DFT results

Compound  Space group  Case  expt.  Functional  Remark  Result
ordered Sr₀.₅Ca₀.₅Al  Cmcm, orthorhombic  -  -  r2SCAN meta-GGA  -  hyperbolic bandwidth 0.15 eV; average interband contribution to Im(ε) in the 800–2500 nm range 21
BaO₆SrZr₂  Amm2, orthorhombic  -  -  rigid-ion Morse (force field)  doubtful  mean atomic volume 14.6 Å3/atom
BaCrS₃  Pnma, orthorhombic  -  -  r2SCAN meta-GGA  -  bulk modulus K 49 GPa
MgAs4  P41212  -  density 4.62 g/cm³  r2SCAN meta-GGA  -  distance to the convex hull 0.0 meV atom⁻¹; E_coh per atom 2.94 eV atom⁻¹; density ρ 4.58 g/cm3
Sc4GeSe2S  P2/m  -  -  r2SCAN meta-GGA  -  bulk modulus K 88 GPa
cubic BN(110)/rhombohedral CsICl₂(112̄0) junction  -  -  -  r2SCAN+rVV10  -  work of separation W_sep 0.26 J/m²; shortest interatomic distance across the interface 3.32 Å; potential step due to the interface dipole -0.17 eV
ordered In₀.₅Ga₀.₅F₃  R3̄, rhombohedral  for T = 600 K  -  r2SCAN meta-GGA  -  lattice thermal conductivity along the a axis within a single 100 nm grain 2.5 W m-1 K-1; intragrain lattice thermal conductivity along b for a grain size of 100 nm 2.5 W m-1 K-1; c-axis κph within one 100 nm crystallite 3.2 W m-1 K-1
Bi₂CaF₁₀Sr₆(103)  I4/mmm, tetragonal  -  -  r2SCAN meta-GGA  -  surface energy σ 0.62 J/m²
LiO₂Ta  R3̄m, rhombohedral  -  -  r2SCAN meta-GGA  -  density ρ 9.53 g/cm3; decomposition energy (negative if stable) 28 meV atom⁻¹; E_coh per atom 6.34 eV atom⁻¹
O₄SnTi  I4̄m2, tetragonal  -  -  DFT (PBEsol)  -  lowest zone-center optical phonon frequency (negative if imaginary) 107.9 cm-1
LaPdBi  F-43m  -  -  HSE06, corrected for spin-orbit coupling  -  formation enthalpy -1.19 eV atom⁻¹
PSb  C2/m, monoclinic  -  -  HSE06 hybrid DFT  -  calculated bandgap 0.00 eV
CSi  P3̄m1, trigonal  temperature: 900, bands: hse06, carriers: holes, doping: 19  -  perturbation theory (r2SCAN)  -  ion-clamped dielectric constant passed to AMSET 6.8
non-crystalline ZTO (Zn:Sn = 78:22)  -  -  -  r2SCAN+rVV10  a learned potential made the glass; this method failed its lab check; its conductivities tend to be low  thermal conductivity (Allen-Feldman, 300 K) 0.823 W m-1 K-1; thermal diffusivity at 300 K 0.301 mm²/s
C₈H₁₀N₂O₂  P2₁, monoclinic  -  -  HSE06 hybrid DFT  -  calculated bandgap 4.95 eV
CoO₆SbSr₂  C2/m, monoclinic  -  -  r2SCAN+U  -  total magnetic moment per atom 0.00 μ_B/atom
Al₄CuInSe₈  C2, monoclinic  -  -  HSE06 hybrid DFT  -  calculated Eg^dir 1.74 eV; calculated band-gap energy (incl. SOC) 1.72 eV
C₃Cs₂O₉Sr₂  I2₁3, cubic  -  -  r2SCAN meta-GGA  without LO-TO splitting  top zone-centre optical mode 1486 cm-1
Sc4In2O9  P-3c1  O vacancy, site 6f at 0.31 0 0.25  -  r2SCAN with HSE06 band edges  -  E_ZPL (hole capture, initial charge +1) 3.07 eV; Franck–Condon shift for hole capture at charge +1 1.07 eV; average phonon energy for hole capture in charge state +1 52 meV; lower limit of the Huang-Rhys parameter for hole capture at q = +1 20.5; classical barrier for nonradiative hole capture in charge state +1 0.93 eV; free-to-bound emission peak (radiative hole capture, initial q = +1) 2.00 eV
Ag₂Br₈KMo  P1̄, triclinic  -  -  r2SCAN+U+rVV10  -  occupation n_3p per K atom 6.0; occupied K 3p band center relative to the Fermi level -12.63 eV; occupation n_4d per Ag atom 9.8; occupied Ag 4d band center relative to the Fermi level -2.97 eV; occupation n_4d per Mo atom 4.6; occupied Mo 4d band center relative to the Fermi level -2.83 eV
K3U2VTe6  C2/m  -  -  r2SCAN+rVV10  -  V 3d-band center vs. VBM (occupied states) -1.20 eV; occupation n_5s per Te atom 1.7; Te 5s-band center vs. VBM (occupied states) -10.93 eV; occupation n_5p per Te atom 4.7; Te 5p-band center vs. VBM (occupied states) -2.55 eV
As₅Co₅Nb₄  I4̄, tetragonal  -  -  r2SCAN meta-GGA  -  stiffness coefficient c11 282 GPa; stiffness coefficient c12 111 GPa; stiffness coefficient c13 113 GPa; stiffness coefficient c33 291 GPa; stiffness coefficient c44 91.6 GPa; stiffness coefficient c66 84.9 GPa
Cu₂SnZr₂  Cmmm, orthorhombic  -  -  r2SCAN meta-GGA  -  volume-specific absorption cross-section σ_abs/V of a small sphere in H₂O (400–700 nm) 15 μm²/μm³; volume-specific absorption cross-section σ_abs/V of a small sphere in H₂O (700–1350 nm) 5.2 μm²/μm³
Al₄NiRhRu₂  Pmm2, orthorhombic  -3% uniaxial strain parallel to [100]  -  HSE06 hybrid DFT  -  mean atomic volume 12.6 Å3/atom
AsSe₃SnTl  P2₁/m, monoclinic  -  -  r2SCAN+rVV10  -  principal component of the electric field gradient at the thallium site -9.94 ×10²¹ V/m²; asymmetry parameter η of the Tl EFG tensor 0.36; principal component of the electric field gradient at the tin site -8.92 ×10²¹ V/m²; asymmetry parameter η of the Sn EFG tensor 0.57; principal component of the electric field gradient at the arsenic site 1.84 ×10²¹ V/m²; asymmetry parameter η of the As EFG tensor 0.75
Ba5In2Sn  I4/mcm  -  -  r2SCAN meta-GGA  -  plasma energy ħω_p 1.63 eV; rms electron group velocity at EF 3.08 ×10⁵ m/s; electrical resistivity times electron MFP 61.5 ×10⁻¹⁶ Ω m²; ħω_p,min 0.94 eV; Drude plasma energy (maximum over directions) 1.88 eV; resistivity–mean free path product along the best axis 46.4 ×10⁻¹⁶ Ω m²
CdCeCl₆Na  P3̄1c, trigonal  -  -  r2SCAN+U  -  energy separation between the spin-up and spin-down valence band maxima 1.97 eV; opposite-spin CBM relative to the overall CBM 0.75 eV
AgCl₄LiSn  Imma, orthorhombic  -  -  r2SCAN+rVV10  -  principal component of the electric field gradient at the lithium site -0.047 ×10²¹ V/m²; asymmetry parameter η of the Li EFG tensor 0.40; absolute value of eQV_zz/h at the lithium nucleus 0.046 MHz; highest nuclear quadrupole resonance frequency of lithium 0.023 MHz; principal component of the electric field gradient at the silver site 3.44 ×10²¹ V/m²; asymmetry parameter η of the Ag EFG tensor 0.25
Ca2FePt3Si4  P-4m2  -  -  r2SCAN meta-GGA  -  TN 292 K; mean-field ordering temperature 436 K; paramagnetic Curie–Weiss temperature -197 K; fastest spin-wave speed 45 km/s
O₅SSn  Pnna, orthorhombic  -  -  HSE06 hybrid DFT  -  mean atomic volume 16.4 Å3/atom
Ca₂Ga₁₀Pt  I4/mmm, tetragonal  -  -  r2SCAN meta-GGA  -  calculated bandgap 0.00 eV
AuAlTe2  Pccm  -  -  r2SCAN+SOC  -  Seebeck coefficient at zero doping and 600 K with 1/τ(E) ∝ DOS(E) -531 μV/K; Seebeck coefficient at zero doping and 900 K with 1/τ(E) ∝ DOS(E) -396 μV/K